Crystal  Space group  Case  observed  Functional  Remark  Result
Li2ZnGeSe4  I-42m  on the lattice of Li2ZnGeS4  unstrained Li2ZnGeSe4 (monoclinic, Pc): band gap = 2.5 eV (approximate value)  hybrid DFT (HSE06)  -  calculated min. direct gap 2.762 eV; hole effective mass (harmonic mean over directions) 0.429 mₑ
Pnma TiSi(210) on R-3m B(01-12)  -  -  -  r2SCAN+rVV10  -  closest atomic contact across the interface 2.14 Å; interfacial dipole energy -0.19 eV
Br₃Sb  No. 62  -  Br3Sb (phase not stated): refractive index = 1.74 (at 589 nm, anisotropic crystal), refractive index = 1.74 (at 589 nm)  r2SCAN+rVV10 shifted to the HSE06 gap  -  refractive index along the a axis at 589 nm 2.21; refractive index along the b axis at 589 nm 2.37; refractive index nc at 589 nm 2.29
V2CGe  R-3m  -  -  DFT (LDA)  -  N(E) within ~0.2 eV of EF 0.941 states/eV per atom; avg. Fermi velocity vF 3.247 10⁵ m/s
NaMgPdCl6  C2/c  -  -  DFT (r2SCAN)  -  Vzz(Na) 0.49 ×10²¹ V/m²; quadrupole asymmetry parameter for sodium 0.53; Na NQCC (absolute value) 1.24 MHz; highest Na NQR frequency 0.649 MHz; Vzz(Mg) -0.50 ×10²¹ V/m²; quadrupole asymmetry parameter for magnesium 0.56
Ge₈PbSi₃  No. 1  -  -  hybrid DFT (HSE06)  -  hole effective mass (harmonic mean over directions) 0.096 mₑ; formation energy referenced to the Imm2 phases of PbGe₂ and SiGe₂ 23.49 meV atom⁻¹
FLaSe  No. 186  -  -  SevenNet-0 (machine-learned potential)  -  Voigt–Reuss–Hill shear modulus 21.75 GPa; VRH Young's modulus 58.35 GPa; elastic constant C11 95.43 GPa; elastic constant C12 52.15 GPa; elastic constant C13 38.08 GPa; elastic constant C33 105.5 GPa
α-O₇V₂Zn₂  -  Mo_V defect  -  r2SCAN with HSE06 band edges  further charges may be stable  N_unpaired (q = +1) 0.00; N_unpaired (q = 0) 1
CSeZr₂ MAX phase  -  (10-12)-oriented surface  -  r2SCAN+rVV10  -  workfunction 3.30 eV
Ga₂NSc₆  No. 225  -  -  DFT (r2SCAN)  -  shear elastic modulus 48 GPa; E 120 GPa
Y2MgPdO6  P21/c  electrons  -  HSE06 + SOC  -  absolute Seebeck coefficient S(T = 300 K) at doping level N = 1e+18 cm⁻³ -679 uV/K; absolute Seebeck coefficient S(T = 300 K) at doping level N = 1e+19 cm⁻³ -481 uV/K; absolute Seebeck coefficient S(T = 300 K) at doping level N = 1e+20 cm⁻³ -286 uV/K; absolute Seebeck coefficient S(T = 300 K) at doping level N = 1e+21 cm⁻³ -114 uV/K
Mg₂PPd₆  No. 71  -  -  DFT (r2SCAN)  -  volume 16.0 Å^3/atom